MACE-MPA-0 (machine-learned potential) gives GaB2Sb3 [P3m1] a lowest zone-centre optic mode frequency (negative when imaginary) of 51.53 1/cm.

r²SCAN gives rock salt zinc oxide [Fm-3m] (-0.5% strain applied along the [001] axis) a lowest zone-centre optic mode frequency (negative when imaginary) of 233.1 1/cm.

rVV10 gives titanium monofluoride [R-3m] a lowest zone-centre optic mode frequency (negative when imaginary) of 135.7 1/cm.

HSE06 gives LiLa2NbO6 [P21/c] (+1.5% shear strain between [001] and [010]) a lowest zone-centre optic mode frequency (negative when imaginary) of 66.25 1/cm.

r²SCAN predicts that Pd2AgZn intermetallic [Fm-3m] (at 4 GPa) has a lowest zone-centre optic mode frequency (negative when imaginary) of 149.4 1/cm.

r²SCAN gives LiYTeSe [R3m] a lowest zone-centre optic mode frequency (negative when imaginary) of 100.7 1/cm, a mean high-frequency relative permittivity of 6.822, a n_avg (long-wavelength limit, mean over directions) of 2.612 and a signed birefringence (nε − nω) of -0.269.

r²SCAN predicts that Fe5Ni intermetallic [P4/mmm] (remark: not the ground state) has a lowest zone-centre optic mode frequency (negative when imaginary) of 77.77 1/cm.

r²SCAN predicts that AlB4N3P2 [R3m] (under biaxial strain of -3% in the (0001) plane) has a lowest zone-centre optic mode frequency (negative when imaginary) of 160.6 1/cm.

SevenNet-0 (machine-learned potential) gives RbNa2As [R-3m] (remark: doubtful: it relaxed to a cell whose proportions differ from the given one's by over 8%) a lowest zone-centre optic mode frequency (negative when imaginary) of 50.42 1/cm.

GFN1-xTB (tight binding) predicts that SnGe4Si [Imm2] (at 1.5 GPa) has a lowest zone-centre optic mode frequency (negative when imaginary) of 34.07 1/cm.

MACE-MPA-0 (machine-learned potential) gives BaLa2Ru intermetallic [R3m] a lowest zone-centre optic mode frequency (negative when imaginary) of 26.41 1/cm.

HSE06 predicts that Y2PdAg intermetallic [P4/mmm] has a lowest zone-centre optic mode frequency (negative when imaginary) of 81.08 1/cm.

rVV10 predicts that tribromofluoromethane [Pnma] (at 6 GPa) has a lowest zone-centre optic mode frequency (negative when imaginary) of 41.50 1/cm.

MACE-MPA-0+D3(BJ) (machine-learned potential) predicts that ordered Cd0.6Hg0.4Se [I-4m2] (+1% strain applied along the [100] axis) has a lowest zone-centre optic mode frequency (negative when imaginary) of 12.69 1/cm.

LDA gives H4GeNCl3 [R3] (at 0.5 GPa) a lowest zone-centre optic mode frequency (negative when imaginary) of 61.63 1/cm.

HSE06 predicts that ramsdellite titanium dioxide (at 10 GPa) has a lowest zone-centre optic mode frequency (negative when imaginary) of 94.09 1/cm.

r²SCAN gives Ba2MgBi2 intermetallic [Cmc21] a lowest zone-centre optic mode frequency (negative when imaginary) of 41.28 1/cm, a lattice thermal conductivity at 300 K, averaged over x, y and z of 1.373 W/mK and an average lattice thermal conductivity of the isotopically pure crystal at 300 K of 1.378 W/mK.

GGA-PBEsol predicts that PdGa2 intermetallic [I4/mcm] has a lowest zone-centre optic mode frequency (negative when imaginary) of 64.39 1/cm.

HSE06 predicts that barium metaniobate [C2/m] ([001] axis strained by -2.4%, remaining dimensions unchanged) has a lowest zone-centre optic mode frequency (negative when imaginary) of 82.94 1/cm.

MACE-MPA-0 (machine-learned potential) gives Rb2ZnCl2Br2 [I4/mmm] a lowest zone-centre optic mode frequency (negative when imaginary) of -46.40 1/cm.

GGA-PBEsol gives strontium nickel tin germanide (SrNiSn2Ge) [I4mm] a lowest zone-centre optic mode frequency (negative when imaginary) of 88.04 1/cm, an ab-plane electron-phonon resistivity at 300 K of 20.42 uOhm cm, a phonon-induced electrical resistivity in the c direction at 300 K of 24.50 uOhm cm, an EPC constant λ of 0.298 and an average distance an electron travels between collisions at 300 K of 10.13 nm.

GGA-PBEsol predicts that strontium silver gold oxide (Sr2AgAuO4) [C2/m] (under biaxial strain of +1% in the (100) plane) has a lowest zone-centre optic mode frequency (negative when imaginary) of 59.56 1/cm.

GFN1-xTB (tight binding) predicts that B4N2AsP [Pm] (at 1.5 GPa) has a lowest zone-centre optic mode frequency (negative when imaginary) of 171.9 1/cm.

HSE06+D3 predicts that neon [Pm-3n] has a lowest zone-centre optic mode frequency (negative when imaginary) of -44.14 1/cm.

r²SCAN predicts that 2H-SiC [P63mc] (+4.5% shear strain between [1-100] and [0001]) has a lowest zone-centre optic mode frequency (negative when imaginary) of 270.9 1/cm, a lattice thermal conductivity at 300 K, averaged over x, y and z of 455.4 W/mK, a basal-plane (⊥ c) lattice thermal conductivity at T = 300 K of 481.0 W/mK, a c-axis lattice thermal conductivity at 300 K of 404.0 W/mK and an average lattice thermal conductivity of the isotopically pure crystal at 300 K of 513.5 W/mK. When SiC (6H, P63mc) is measured, the thermal conductivity is 490 W/(m K) (single crystal, in the basal plane, 300 K, n-type, N impurity 1e17 per cm3, longitudinal heat flow). When unstrained SiC (4H, P63mc) is measured, the thermal conductivity is 345 W/(m K) (single crystal, along c, 300 K, semi-insulating). When unstrained SiC (6H, P63mc) is measured, the thermal conductivity is 4.9 W/(cm K) (300 K).

GGA-PBEsol gives strontium manganese tin oxide (Sr2MnSnO6) [I4/m] a lowest zone-centre optic mode frequency (negative when imaginary) of 23.29 1/cm.

MACE-MPA-0 (machine-learned potential) predicts that chalcopyrite MgGeSb2 (at 1.5 GPa) has a lowest zone-centre optic mode frequency (negative when imaginary) of 36.53 1/cm.

SevenNet-0 (machine-learned potential) predicts that Ag5Pt intermetallic [Cmmm] has a lowest zone-centre optic mode frequency (negative when imaginary) of 83.00 1/cm.

r2SCAN+D3(BJ) predicts that C10H8I2N2Pt [C2/c] has a lowest zone-centre optic mode frequency (negative when imaginary) of 14.23 1/cm.

GGA-PBEsol predicts that Hf2TiSiO8 [Cmm2] (under biaxial strain of -2% in the (001) plane) has a lowest zone-centre optic mode frequency (negative when imaginary) of -62.45 1/cm, a mean high-frequency relative permittivity of 5.266 and a n_avg (long-wavelength limit, mean over directions) of 2.295.

r²SCAN gives GaAlPSb [Pmm2] (under biaxial strain of +1% in the (010) plane) a lowest zone-centre optic mode frequency (negative when imaginary) of 89.02 1/cm, a lattice thermal conductivity at 300 K, averaged over x, y and z of 29.23 W/mK and an average lattice thermal conductivity of the isotopically pure crystal at 300 K of 30.10 W/mK.

SevenNet-0 (machine-learned potential) gives Na3La3S3Te2Se [Cm] a lowest zone-centre optic mode frequency (negative when imaginary) of 52.37 1/cm.